With r2SCAN meta-GGA, we obtain for Cs7(CN)Cl6 in P1 a unit cell volume of 503.9 Å³ and a number of atoms in the cell of 15.

With PET-OMAD-S+D3(BJ) (machine-learned potential), we obtain for KLiZrS3 in Cmcm a unit cell volume (24 atoms) of 478.2 Å³.

Calculations on Na4PtO2(OH)2 in Cmmm with r2SCAN+rVV10 yield a unit cell volume of 271.9 Å³ and a number of atoms in the cell of 22.

Calculations on FeRh2In in Fm-3m with HSE06 hybrid DFT yield a unit cell volume (Z = 4) of 240.0 Å³ and a volume per atom of 15.00 Å³.

With r2SCAN+rVV10, we obtain for CrSCl in Pmmn a unit cell volume (6 atoms) of 119.6 Å³.

Calculations on PdCuSn2 in P-3m1 with GGA-PBEsol yield a unit cell volume (Z = 1) of 76.03 Å³.

Calculations on BiCd2ZrO6 in R3 with r2SCAN meta-GGA yield a unit cell volume (hexagonal axes, 30 atoms) of 412.5 Å³.

Calculations on sulvanite Cu3NbTe4 in P-43m with r2SCAN+rVV10 yield a unit cell volume of 206.0 Å³, a number of formula units Z of 1 and a volume per atom of 25.75 Å³.

With GGA-PBEsol, we obtain for InSn2Te3 in P-3m1 a unit cell volume of 182.5 Å³ and a number of formula units Z of 1.

With MS-B86bl, we obtain for MoNi in P4/nmm a unit cell volume of 52.38 Å³ and a number of atoms in the cell of 4.

With GGA-PBEsol, we obtain for InAl4N2As3 in R3m a unit cell volume (hexagonal axes) of 549.4 Å³, a number of formula units Z of 3 and a volume per atom of 18.31 Å³.

Calculations on ceria (CeO2) in Fm-3m with r2SCAN meta-GGA yield a unit cell volume of 160.6 Å³, a number of formula units Z of 4 and a volume per atom of 13.38 Å³.

With r2SCAN+rVV10, we obtain for CrO3 in Pnma a unit cell volume (16 atoms) of 202.9 Å³.

With PET-OMAD-S (machine-learned potential), we obtain for Ag12InSn2 in I4/m a unit cell volume (30 atoms) of 532.6 Å³ and a volume per atom of 17.75 Å³.

Calculations on CrB2 in R-3m with DFT-LDA yield a unit cell volume (hexagonal axes) of 135.3 Å³ and a number of formula units Z of 6.

Calculations on PtSi3P2 in P1 with HSE06 hybrid DFT yield a unit cell volume (Z = 2) of 203.5 Å³.